Computed values

## ThTe₂ (thorium ditelluride) in P3̄m1
r2SCAN+rVV10 results
net magnetic moment: 0.00 μB/formula unit

## Hf3VS8 in P-3m1
MS2 results
remark: another spin order may be lower
net magnetic moment: 1.00 μB/formula unit

## Cs₂NbNiS₄ in Fddd
r2SCAN+rVV10 results
net magnetic moment: 0.00 μB/formula unit

## Ca₄Si₉O₁₉F₆ in P2
r²SCAN results
net magnetic moment: 0.00 μB/formula unit